tetragonal PtLa₅Se₄ (I4/mmm, tetragonal) | HSE06 | density: 7.12 g/cm^3 | E_hull (compound itself excluded from the hull): 29 meV/atom